DFT results

Calculations on Cr5C2Se in R-3m with r2SCAN yield a unit-cell volume (hexagonal axes) of 299.3 Å³, a number of atoms in the cell of 24 and a volume per atom of 12.47 Å³. Calculations on monoclinic Zr₂I₄BrCl in #6 with HSE06+D3 yield a unit-cell volume of 308.2 Å³ and a number of formula units Z of 1. With PBE+U, we obtain for tetragonal K₂NaNi₂F₇ (potassium sodium nickel fluoride) in #139 a cell volume V (24 atoms) of 342.2 Å³. With r²SCAN+rVV10, we obtain for orthorhombic Ba₂MgP₂ (barium magnesium phosphide) in #36 a unit cell volume (Z = 4) of 604.2 Å³. With rev-vdW-DF2, we obtain for CdI2-type hafnium ditelluride a volume of the unit cell (Z = 1) of 89.31 Å³. With HSE06, we obtain for tetragonal intermetallic NbFePt₂ in #123 a cell volume V (4 atoms) of 60.65 Å³. Calculations on triclinic La₂YTl₃S₃TeSe₂ in #1 with r²SCAN0 yield a unit cell volume (12 atoms) of 370.5 Å³ and a volume per atom of 30.87 Å³. With r²SCAN+U, we obtain for NaNi2P3O10 in P21/m a cell volume V (32 atoms) of 348.8 Å³. With HSEsol, we obtain for tetragonal LiCd₂AlS₄ (lithium cadmium aluminum sulfide) in #121 a volume of the conventional unit cell (16 atoms) of 351.0 Å³ and a volume per atom of 21.94 Å³. With PBEsol, we obtain for rhombohedral Mo₆TlTe₈ (molybdenum thallium telluride) in #148 a unit cell volume (hexagonal axes, 45 atoms) of 1115 Å³. With r2SCAN, we obtain for monoclinic LuHfZr₂N₄ (lutetium hafnium zirconium nitride) in #10 a unit cell volume (Z = 1) of 97.28 Å³ and a volume per atom of 12.16 Å³. With HSE06, we obtain for cubic AlVO₄ (aluminum vanadate) in #227 a unit-cell volume (48 atoms) of 519.8 Å³. Calculations on Zr2Mo3Al in R-3m with PBEsol yield a cell volume (hexagonal axes, Z = 3) of 314.9 Å³. With r2SCAN, we obtain for hexagonal NaTaO₂ (sodium tantalum oxide) in #194 a unit cell volume of 86.64 Å³ and a number of atoms in the cell of 8. With rMS-RPBEl, we obtain for trigonal MgCd₂F₆ (magnesium cadmium fluoride) in #162 a cell volume (9 atoms) of 126.7 Å³. Calculations on rhombohedral Ga₃Al₂N₃P₂ in #160 with PET-OMat-S (machine-learned potential) yield a volume of the unit cell (hexagonal axes) of 441.4 Å³ and a number of formula units Z of 3. With HSE06, we obtain for monoclinic Cs₃ErTe₃ (cesium erbium telluride) in #12 a unit cell volume of 1511 Å³ and a number of atoms in the cell of 28. With PBE+U, we obtain for rhombohedral Mn₃Co₃B₄O₁₂ in #146 a cell volume (hexagonal axes, Z = 3) of 761.6 Å³. Calculations on tetragonal Na₃VO₄ (sodium orthovanadate) in #121 with PBE yield a volume of the conventional unit cell of 245.3 Å³ and a number of formula units Z of 2. With r²SCAN+D3(BJ)-ATM, we obtain for CaWO4 in P2/c a unit cell volume of 150.4 Å³ and a number of atoms in the cell of 12. Calculations on rhombohedral intermetallic Ti₂V₃Fe in #166 with PBEsol yield a conventional cell volume (hexagonal axes, 18 atoms) of 246.6 Å³. Calculations on monoclinic Ca₂NbVO₆ (calcium niobium vanadium oxide) in #14 with r²SCAN+U yield a unit cell volume of 232.8 Å³ and a number of atoms in the cell of 20. Calculations on trigonal Eu(OH)Cl in #156 with r²SCAN+rVV10 yield a unit cell volume of 69.20 Å³ and a number of formula units Z of 1. Calculations on tetragonal Cs₂CuGeBr₂Cl₄ in #139 with r²SCAN+rVV10 yield a unit cell volume (Z = 2) of 533.8 Å³.